Simulation summary

r2SCAN run on tetragonal BeO (P4_2/mnm) finished: max. phonon frequency = 1171 cm^-1, maximum ωLO(Γ) = 1171 cm^-1, mean vibrational frequency = 624 cm^-1, θD (from mean phonon frequency) = 1198 K, largest phonon DOS gap = 0 cm^-1, ZPVE = 116.1 meV/atom; vs lab value: BeO (P63mc): Debye temperature 1173 K (approximate); BeO (wurtzite, P63mc): zone-centre LO phonon 1085 cm⁻¹ (single crystal, A1)
r2SCAN run on AuGe5Se4 (I4/mmm) finished: mean Bader atomic volume of gold = 24.5 Å^3, mean Bader atomic volume of germanium = 17.5 Å^3, mean Bader atomic volume of selenium = 25.3 Å^3
r2SCAN run on orthorhombic ZrFe2Al5 (Cmme) finished: log-log slope of magnetic moment versus volume = 1.20, B = 117 GPa
r2SCAN run on monoclinic KAsH (C2/m) finished: mean atomic volume = 23.4 Å³ per atom
PBEsol run on hexagonal Fr3TeSe (P-6) (remark: doubtful) finished: total (electronic + ionic) dielectric constant = 8.6
WC run on AgCuF6 (P312), +1.2% shear strain between [11-20] and [1-100] (remark: doubtful: a missing or small moment may come from starting with too little spin, or none) finished: calculated bandgap = 0.00 eV
r2SCAN+rVV10 run on Be (0001) on a CdZnTe2 (100) [zincblende (110)] substrate finished: d_min (film–substrate) = 2.19 angstrom, potential step due to the interface dipole = 1.26 eV
r2SCAN run on orthorhombic LaZrCo10 (Pmmm) finished: electric field gradient (EFG) Vzz at lanthanum nuclei = 10.7 ×10²¹ V/m², (Vxx − Vyy)/Vzz at the La site = 0.65, modulus of the lanthanum nuclear quadrupole coupling e²Qq/h = 53.4 MHz, La NQR frequency ν_NQR (highest line) = 10.9 MHz, electric field gradient (EFG) Vzz at zirconium nuclei = 11.0 ×10²¹ V/m², (Vxx − Vyy)/Vzz at the Zr site = 0.04
HSE06+D3 run on rhombohedral HfSn2Se6 (R-3), -1% (0001) biaxial strain finished: calculated bandgap = 1.08 eV
r2SCAN run on tetragonal HfP2 (P4/nmm) finished: reflectivity (450 nm) = 52 %, reflectivity (550 nm) = 57 %, reflectivity (633 nm) = 51 %, reflectivity (650 nm) = 50 %
r2SCAN+rVV10 run on GaIrSe3 (C2/m) finished: theoretical density = 7.87 g cm⁻³, energy relative to competing phases = 80 meV/atom, cohesive energy = 4.20 eV per atom
r2SCAN run on hexagonal Ti5Sn3S (P6_3/mcm) finished: mean Bader atomic volume of titanium = 11.9 Å^3, mean Bader atomic volume of tin = 27.5 Å^3, mean Bader atomic volume of sulfur = 18.4 Å^3
PBEsol run on monoclinic GaB3Sb2As2 (Cm), +2% strain along [010], no Poisson relaxation finished: lowest q = 0 optical phonon frequency ν_opt (minus sign if imaginary) = 29.83 cm^-1
HSE06 + SOC run on tetragonal BaInGeF (P4/nmm), valence-band holes finished: S at carrier concentration 1e+18 cm⁻³ and T = 600 K = 5 uV/K, S at carrier concentration 1e+19 cm⁻³ and T = 600 K = 6 uV/K, S at carrier concentration 1e+21 cm⁻³ and T = 600 K = 28 uV/K
r2SCAN+rVV10 run on non-crystalline GeTe (atomic ratio Ge:Te = 21:79) (remark: a learned potential made the glass) finished: isochoric specific heat capacity from harmonic phonons at 100 K = 0.174 J/g·K, isochoric specific heat capacity from harmonic phonons at 150 K = 0.194 J/g·K, isochoric specific heat capacity from harmonic phonons at 200 K = 0.202 J/g·K, isochoric specific heat capacity from harmonic phonons at 250 K = 0.207 J/g·K, isochoric specific heat capacity from harmonic phonons at 300 K = 0.209 J/g·K, isochoric specific heat capacity from harmonic phonons at 400 K = 0.212 J/g·K
r2SCAN run on Mg2Pd8Ag (C2/m) finished: Drude plasma energy ħΩ_p = 3.80 eV, rms band velocity at the Fermi level = 3.61 ×10⁵ m/s, bulk resistivity × electron mean free path = 15.2 ×10⁻¹⁶ Ω m², lowest Drude plasma frequency = 3.58 eV, Drude plasma energy (maximum over directions) = 3.92 eV, resistivity scaling figure of merit ρλ for the best axis = 13.7 ×10⁻¹⁶ Ω m²